formula & symmetry & theory & result \\
\hline
TiMg & P4/nmm, #129 & r2SCAN+D3(BJ)-ATM & unit cell volume 76.43 Å³; number of formula units Z 2 \\
InGa₃As₄ & Amm2, #38 & PBEsol & unit cell volume 385.4 Å³; number of atoms in the cell 16 \\
Sc₂S₂Te & Immm, #71 & r2SCAN & unit cell volume (10 atoms) 252.5 Å³; volume per atom 25.25 Å³ \\
Ti₆Si₂C & P6̄2m, #189 & HSE06 & unit cell volume (Z = 1) 125.1 Å³ \\
Hf₆ZrTi₂ & P6/mmm, #191 & MACE-MPA-0 (machine-learned potential) & unit cell volume 192.0 Å³; number of formula units Z 1 \\
BaCaZr2O6 & P4/mmm & PET-OMat-S+D3(BJ) (machine-learned potential) & unit cell volume 144.1 Å³; number of formula units Z 1; volume per atom 14.41 Å³ \\
La₂NiLiSb₄ & P4̄m2, #115 & PET-OMat-S (machine-learned potential) & unit cell volume (Z = 1) 200.0 Å³ \\
Li₄SeS & P4/mmm, #123 & MACE-MPA-0 (machine-learned potential) & unit cell volume 102.2 Å³; number of formula units Z 1; volume per atom 17.04 Å³ \\
chalcopyrite magnesium germanium diphosphide & - & r2SCAN & unit cell volume (Z = 4) 352.8 Å³ \\
InMnRh₂ & P4/mmm, #123 & PET-OMat-S (machine-learned potential) & unit cell volume (Z = 1) 62.03 Å³ \\
γ-indium(II) selenide & R3m, #160 & optB88-vdW & unit cell volume (hexagonal axes) 364.0 Å³; number of formula units Z 6; volume per atom 30.33 Å³ \\
BePbAs2 & R3m & PET-OMAD-S (machine-learned potential) & unit cell volume (hexagonal axes) 276.1 Å³; number of formula units Z 3 \\
La₂Ag₂GeSi & P3m1, #156 & r2SCAN & unit cell volume 143.2 Å³; number of atoms in the cell 6 \\
ilmenite-type ZnGeO3 & R-3 & PBEsol+D3(BJ) & unit cell volume (hexagonal axes) 295.6 Å³; number of formula units Z 6 \\
CaY3 & Pm-3m & r2SCAN+rVV10 & unit cell volume 141.0 Å³; number of formula units Z 1; volume per atom 35.26 Å³ \\
V₃Pd₂ & I4/mmm, #139 & BEEF-vdW & unit cell volume 143.6 Å³; number of atoms in the cell 10 \\